CoSn2/ZnO(10-10) Schottky contact / DFT-r2SCAN / specific interfacial energy: 1.06 J/m^2
thorium(IV) oxide (ThO2) (space group Fm-3m), electron carriers / HSE06 + spin-orbit coupling / Seebeck coefficient α for a doping density of 1e+18/cm³ at 900 K: -884 μV K⁻¹ / Seebeck coefficient α for a doping density of 1e+19/cm³ at 900 K: -686 μV K⁻¹ / Seebeck coefficient α for a doping density of 1e+20/cm³ at 900 K: -487 μV K⁻¹ / Seebeck coefficient α for a doping density of 1e+21/cm³ at 900 K: -290 μV K⁻¹
La5AuGa4Al15 (space group I4mm) / DFT-r2SCAN / imaginary dielectric function ε2 (interband only) at 0.5 eV: 92 / imaginary dielectric function ε2 (interband only) at 0.75 eV: 50 / imaginary dielectric function ε2 (interband only) at 1 eV: 43 / imaginary dielectric function ε2 (interband only) at 1.25 eV: 37 / imaginary dielectric function ε2 (interband only) at 1.5 eV: 30 / imaginary dielectric function ε2 (interband only) at 2 eV: 25
Fe3CoMn2 (space group C2/m), +0.8% equibiaxial strain in (001) / CHGNet 0.3.0 (machine-learned potential) / ΔE vs. the undeformed cell: 0.781 meV/atom / mean in-plane stress (negative in compression): 1.396 GPa
FeGeSbO6 (space group P4_2nm) / r2SCAN+U shifted to the HSE06 gap / zero-frequency electronic refractive index: 2.05 / optical dielectric constant: 4.18 / real refractive index (589 nm): 2.10 / birefringence in the long-wavelength limit: 0.102 / Δn(589 nm): 0.106 / Abbe number: 24
La4PdSn (space group P2_1/m) / DFT-r2SCAN / slope of ln(magnetic moment) vs. ln(volume): 9.40 / K: 40.0 GPa
Ba4As2S (space group Fd-3m) / DFT-PBEsol / elastic stiffness c44: 9.12 GPa / Poisson's ratio from the Hill-averaged bulk and shear moduli: 0.402 / longitudinal sound speed in the polycrystalline material: 2.994 km s⁻¹ / transverse sound velocity vt of the polycrystalline aggregate: 1.211 km s⁻¹ / Debye temperature derived from elastic moduli: 117.1 K
Tb6Er2YSc3 (space group C2/m), neutral Sc vacancy (V(Sc)), 4h site at (0, 0.17, 0.5), Sc-rich conditions / DFT-r2SCAN (remark: Another defect let the crystal relax to a form that is 16 meV per atom lower, so the crystal is unstable at 0 K, and these numbers are for the undistorted form) / defect formation enthalpy ΔHf: 1.6 eV
Y3PdIn5 (space group P-62m) / DFT-PBEsol / lowest zone-center optical phonon frequency (negative if imaginary): 70.56 1/cm
CoPO4 (space group C2221) / r2SCAN+U / Co 3d orbital occupancy per atom: 6.8 / band center ε_3d − E_VBM of occupied Co states: -4.26 eV / P 3p orbital occupancy per atom: 1.0 / band center ε_3p − E_VBM of occupied P states: -5.03 eV / O 2p orbital occupancy per atom: 5.0 / band center ε_2p − E_VBM of occupied O states: -2.83 eV
La3(TeO6)(BO3) (space group P6_3) / DFT-r2SCAN / stiffness coefficient c11: 172 GPa / stiffness coefficient c12: 80.1 GPa / stiffness coefficient c13: 85.4 GPa / stiffness coefficient c33: 169 GPa / stiffness coefficient c44: 54.8 GPa
CaAg6Ge2 (space group P4/mmm) / r2SCAN-L / formation energy per atom: -0.1 eV per atom